DFT results

At the r²SCAN+SOC level, Mo3 Ti1 (#225) shows a unit cell volume of 249.0 Å³ and a number of formula units Z of 4.